* Tl2AgSbSe4 in C2, No. 5: r²SCAN+rVV10 energy above hull 41 meV/atom, cohesive energy 2.96 eV/atom, density 6.77 g/cm³, formation energy with spin-orbit coupling -0.235 eV/atom
* ZrNb2As in Cmcm, No. 63: DFT-r2SCAN resistivity times mean free path along worst axis 19.5 ×10⁻¹⁶ Ω m²
* AlAu in P-3m1, 2 + 2 superlattice: SCAN+rVV10 volume 16.8 Å³ per atom
* Ag2Zn2F7 in C2/m, No. 12: SevenNet-l3i5 (machine-learned potential) (remark: doubtful: it relaxed to a cell whose proportions differ from the given one's by over 8%) lowest optical phonon at the zone centre (negative if imaginary) 42.87 cm⁻¹
* V2Si4O11 in P1: r²SCAN+U shear modulus 48 GPa, Young's modulus 117 GPa
* Re3B in Cmcm, No. 63: DFT-r2SCAN absorption of a small sphere in water (400 to 700 nm) 10 μm²/μm³, absorption of a small sphere in water (700 to 1350 nm) 3.7 μm²/μm³
* Cu2MgSiS4 in Pmn21, No. 31: r²SCAN+rVV10 lattice thermal conductivity along a at 300 K by the Boltzmann equation in r2SCAN 5.50 W/(m K), lattice thermal conductivity along b at 300 K by the Boltzmann equation in r2SCAN 4.19 W/(m K), lattice thermal conductivity along c at 300 K by the Boltzmann equation in r2SCAN 5.16 W/(m K), free path beyond which half of the heat is carried at 300 K by the Boltzmann equation in r2SCAN 132.2 nm, mean lattice thermal conductivity with one isotope of each element at 300 K by the Boltzmann equation in r2SCAN 4.98 W/(m K), share of the heat-carrying phonons' scattering that is by four-phonon collisions at 300 K by the Boltzmann equation in r2SCAN 11.9 %
* Zr8O15 (111) in P1, No. 1: DFT-r2SCAN surface energy 1.35 J/m²
* Sr6Y2Ga4O15 in C2, No. 5, mobile holes (h⁺): HSE06 with spin–orbit coupling (remark: The holes are so heavy that they may hop rather than move in bands, which the calculation assumes) highest power factor over relaxation time (300 K) 5.6 ×10¹⁰ W/(m K² s)
* ScRhP in P21/m: DFT-r2SCAN nearest neighbours (Rh–P) 2.38 Å, nearest neighbours (Sc–P) 2.68 Å
* Ba4HfAs4 in P42/nmc, No. 137: r²SCAN+rVV10 isochoric specific heat at 298 K 0.213 J/(g K)
* Cu8SnS8 in P-4m2, No. 115: DFT-r2SCAN (remark: metallic, and in good metals electrons carry most of the heat) bulk over shear modulus 3.15, longitudinal sound speed 4.97 km/s, transverse sound speed 2.35 km/s, mean sound speed 2.64 km/s, Debye temperature 302 K, minimum lattice thermal conductivity 0.79 W/(m K)
* wurtz-stannite Cu2MgSiSe4: DFT-r2SCAN elastic constant (C11) 102 GPa, elastic constant (C12) 51.2 GPa, elastic constant (C13) 42.4 GPa, elastic constant (C22) 97.4 GPa, elastic constant (C23) 40.7 GPa, elastic constant (C33) 120 GPa
* amorphous W30Ni25P25Ta20: DFT-r2SCAN (remark: a learned potential made the glass) harmonic heat capacity (500 K) 0.212 J/(g K), harmonic heat capacity (600 K) 0.214 J/(g K)
* Cs2Ta3Cl9 in C2/m, No. 12: r²SCAN+rVV10 calculated least direct gap 1.56 eV, calculated band gap with spin-orbit coupling 1.39 eV
* MgZr2MoN4 in I-4m2: DFT-PBEsol shear modulus 159 GPa, Young's modulus 397 GPa
* AgFe5O8 in P4332, No. 212: r²SCAN+U net magnetic moment 0.36 μB per atom
* W2MnRh9 in P4/mmm, No. 123: DFT-r2SCAN states at Fermi level with spin-orbit coupling 0.56 per eV per atom, cohesive energy with spin-orbit coupling 5.75 eV/atom
* La2MnPt4Sn3 in P-4m2, No. 115: DFT-r2SCAN states at the Fermi level per eV per atom of its element (La 5d) 0.74, states at the Fermi level per eV per atom of its element (La 4f) 0.080, states at the Fermi level per eV per atom of its element (Mn 3d) 0.28, states at the Fermi level per eV per atom of its element (Pt 5d) 0.25, states at the Fermi level per eV per atom of its element (Sn 5s) 0.033, states at the Fermi level per eV per atom of its element (Sn 5p) 0.40
* Ba6Y2Al4O15 in P2/c, No. 13: DFT-r2SCAN field gradient Vzz (Y) 6.71 ×10²¹ V/m², field gradient's asymmetry (Y) 0.68
* V2Mn3Ru3 in R3m, No. 160: DFT-r2SCAN magnetisation 0.74 T, spin polarisation at Fermi level 39 %
* CaP6N12H4 in Cmce, No. 64: DFT-r2SCAN formation energy -0.68 eV per atom
* Mg2IrIn in P4/mmm: DFT-r2SCAN mean Bader basin volume (Mg) 5.8 Å³, mean Bader basin volume (Ir) 31.1 Å³, mean Bader basin volume (In) 30.7 Å³
* TaMn5Al4 in P4/mmm, No. 123: DFT-r2SCAN states at the Fermi level 0.39 per eV per atom